{"compound": "Sc3Si5 contact to 3 × 10²⁰ cm⁻³ doped Si with 1/3 monolayer of Al in atomic plane 1", "method": "PBEsol interface lineup with HSE06 bulk band edges including spin-orbit coupling", "n-type barrier height φBn [eV]": 0.577}
{"compound": "Ca/Si(1 ML)/GaP(110)", "method": "r2SCAN", "n-type barrier height φBn [eV]": 1.20}
{"compound": "BaMoO3 on AO-ended BaZrO3 at −1% strain, with Ti in its skin, Ir first", "method": "LDA", "n-type barrier height φBn [eV]": 1.53, "work of separation [J/m2]": 3.61}